- FePtNi (space group I4mm): MACE-MPA-0 (machine-learned potential) lowest optical phonon at the zone centre (negative if imaginary) 114.8 cm⁻¹
- SrNiH6 (space group R-3m, No. 166): PBEsol lowest optical phonon at the zone centre (negative if imaginary) 111.7 cm⁻¹, mean electronic relative permittivity 5.882, onset of strong absorption (10 per μm) 2.280 eV, refractive index at 589 nm 3.256, extinction coefficient at 589 nm 0.045, refractive index at 193 nm 1.759
- Cu6SnWSe4S4 (space group Imm2, No. 44): PBEsol lowest optical phonon at the zone centre (negative if imaginary) 46.04 cm⁻¹
- Ba2PtCu (space group Amm2, No. 38): MACE-MPA-0 (machine-learned potential) lowest optical phonon at the zone centre (negative if imaginary) 57.60 cm⁻¹
- Mg2Pb3 (space group R-3m, No. 166), under +3.6% shear between [0001] and [11-20]: r2SCAN lowest optical phonon at the zone centre (negative if imaginary) 13.43 cm⁻¹
- HP3-silicon(IV) sulfide: rev-vdW-DF2 lowest optical phonon at the zone centre (negative if imaginary) 125.4 cm⁻¹, mean lattice thermal conductivity at 300 K 12.05 W/(m K), lattice thermal conductivity across the c axis at 300 K 10.51 W/(m K), lattice thermal conductivity along the c axis at 300 K 15.15 W/(m K), mean lattice thermal conductivity at 300 K with a single isotope of each element 12.27 W/(m K)
- TeSe3O (space group P1, No. 1), (010) plane strained biaxially by +1%: HSE06 lowest optical phonon at the zone centre (negative if imaginary) 31.13 cm⁻¹
- ZnPt5 (space group C2/m, No. 12): PET-MAD-S 1.6 (machine-learned potential) lowest optical phonon at the zone centre (negative if imaginary) 56.08 cm⁻¹